Nb5GaGe2 (I4/mcm) by r2SCAN => average Bader charge of Nb 0.68 e, average Bader charge of Ga -1.07 e, average Bader charge of Ge -1.17 e
C13H9BF2N2O (Cc) by r2SCAN+rVV10 => average Bader charge of C 0.19 e, average Bader charge of H 0.11 e, average Bader charge of B 2.43 e, average Bader charge of O -1.15 e, average Bader charge of N -1.55 e, average Bader charge of F -0.86 e
CaScAg6 (C2/m) by r2SCAN => average Bader charge of Ca 1.37 e, average Bader charge of Sc 1.59 e, average Bader charge of Ag -0.49 e
Ba2TaO4 (I4/mmm) by r2SCAN => average Bader charge of Ba 1.46 e, average Bader charge of Ta 2.67 e, average Bader charge of O -1.40 e
LiSrInF6 (P312) by r2SCAN => average Bader charge of Li 0.92 e, average Bader charge of Sr 1.75 e, average Bader charge of In 2.18 e, average Bader charge of F -0.81 e
LaYIn2Se4 (P2/m) by r2SCAN+rVV10 => average Bader charge of La 1.80 e, average Bader charge of Y 1.94 e, average Bader charge of In 0.64 e, average Bader charge of Se -1.25 e
C18H15Cl3O2 (P-1) by r2SCAN+rVV10 => average Bader charge of C 0.10 e, average Bader charge of H 0.13 e, average Bader charge of O -1.19 e, average Bader charge of Cl -0.43 e
FrLaZnTe3 (Cmcm) by r2SCAN+rVV10 => average Bader charge of Fr 0.79 e, average Bader charge of La 1.75 e, average Bader charge of Zn 0.53 e, average Bader charge of Te -1.02 e
SrMg5Pd2 (Immm) by r2SCAN => average Bader charge of Sr 1.36 e, average Bader charge of Mg 1.16 e, average Bader charge of Pd -3.57 e
Ti6FeAs2 (P-62m) by r2SCAN => average Bader charge of Ti 1.03 e, average Bader charge of Fe -2.37 e, average Bader charge of As -1.91 e
Y3Pt2AuZn3 (P-62m) by r2SCAN => average Bader charge of Y 1.75 e, average Bader charge of Pt -1.89 e, average Bader charge of Au -1.39 e, average Bader charge of Zn -0.03 e
Sc3Zr2TiN6 (C2/m) by r2SCAN => average Bader charge of Sc 1.80 e, average Bader charge of Zr 2.13 e, average Bader charge of Ti 1.83 e, average Bader charge of N -1.91 e
Y3Ni4Zn4 (Immm) by r2SCAN => average Bader charge of Y 1.64 e, average Bader charge of Ni -0.96 e, average Bader charge of Zn -0.27 e
Ca2Zn4In3Al (P-4m2) by r2SCAN => average Bader charge of Ca 1.40 e, average Bader charge of Zn -0.46 e, average Bader charge of In -0.47 e, average Bader charge of Al 0.45 e
C11H21NO4 (P21) by r2SCAN+rVV10 => average Bader charge of C 0.39 e, average Bader charge of H 0.08 e, average Bader charge of O -1.21 e, average Bader charge of N -1.24 e
SrScSi (P4/nmm) by r2SCAN => average Bader charge of Sr 1.28 e, average Bader charge of Sc 1.31 e, average Bader charge of Si -2.59 e
Ca8Mg2Zn (C2/m) by r2SCAN => average Bader charge of Ca 1.10 e, average Bader charge of Mg -2.81 e, average Bader charge of Zn -3.22 e
HfCoNiAl (F-43m) by r2SCAN => average Bader charge of Hf 1.48 e, average Bader charge of Co -1.30 e, average Bader charge of Ni -1.46 e, average Bader charge of Al 1.28 e
NaCu2TaS4 (Ama2) by r2SCAN => average Bader charge of Na 0.91 e, average Bader charge of Cu 0.48 e, average Bader charge of Ta 1.94 e, average Bader charge of S -0.95 e
La2Pt2Zn (P4/mbm) by r2SCAN => average Bader charge of La 1.52 e, average Bader charge of Pt -1.39 e, average Bader charge of Zn -0.25 e